According to r2SCAN+rVV10 shifted to the HSE06 gap, rhombohedral Rb3Pm3ThSe8 (space group R-3m) (remark: 4f levels left out) has a theoretical onset above band gap of 0.39 eV, an onset of direct absorption at 10 per μm of 3.37 eV, a direct absorption at 589 nm of 0.00 per μm and an efficiency of an ideal solar cell 0.5 μm thick by direct absorption of 3.2 %.

At the r2SCAN shifted to the HSE06 gap level, orthorhombic Y3RuO7 (space group C222_1) shows a theoretical onset above band gap of 0.26 eV, an onset of direct absorption at 10 per μm of 3.00 eV, a direct absorption at 589 nm of 0.00 per μm and an efficiency of an ideal solar cell 0.5 μm thick by direct absorption of 10.6 %.

At the r2SCAN shifted to the HSE06 gap level, Sr3CrN4 (space group Pbca) shows a theoretical onset above band gap of 0.14 eV, an onset of direct absorption at 10 per μm of 2.87 eV, a direct absorption at 589 nm of 0.00 per μm and an efficiency of an ideal solar cell 0.5 μm thick by direct absorption of 9.3 %.

According to r2SCAN+rVV10 shifted to the HSE06 gap, rhombohedral UBrClF (space group R3m) has a theoretical onset above band gap of 0.09 eV, an onset of direct absorption at 10 per μm of 3.01 eV, a direct absorption at 589 nm of 0.00 per μm and an efficiency of an ideal solar cell 0.5 μm thick by direct absorption of 6.3 %.